Simulation summary

crystal, space group, case, functional, remark, result
MgAg6 intermetallic, #166, -, r2SCAN meta-GGA, -, states at the Fermi level per eV per atom of its element (Ag 4d) 0.037
TaCo4Au intermetallic, #216, -, r2SCAN meta-GGA, -, interband ε2 (0.5 eV) 95; interband ε2 (0.75 eV) 56; interband ε2 (1 eV) 47; interband ε2 (1.25 eV) 38; interband ε2 (1.5 eV) 28; interband ε2 (2 eV) 22
TiTaCr4, F-43m, -2% biaxial strain in the (110) plane, PBEsol+DMFT, -, calculated band gap 0.00 eV
Ta5Se8, C2/m, "(20-1) surface, ending in half a plane of Ta over Se", r2SCAN meta-GGA, -, outer atoms move out from slab middle (Ta) -0.69 Å
Mg2RhAu5 intermetallic, #55, -, r2SCAN meta-GGA, -, nearest neighbours (Mg–Au) 2.78 Å; nearest neighbours (Mg–Rh) 2.78 Å; nearest neighbours (Au–Au) 2.84 Å
ZrO2, P42/nmc, Fe on Zr's site, r2SCAN with HSE06 band edges, further charges may be stable, transition level above valence band (+3/+1) 0.98 eV; transition level below conduction band (+3/+1) 4.72 eV; transition level above valence band (+1/-1) 1.48 eV; transition level below conduction band (+1/-1) 4.22 eV
tantalum molybdenum oxide (TaMo2O8), #8, -, r2SCAN+U and HSE06, -, elastic constant (C44) 16.4 GPa; elastic constant (C55) 48.1 GPa; elastic constant (C66) 36.2 GPa; elastic constant (C15) 45.1 GPa; elastic constant (C25) -5.5 GPa; elastic constant (C35) 25.0 GPa
PrP5, P21/m, -, HSE06 hybrid DFT, 4f levels left out, calculated least direct gap 1.44 eV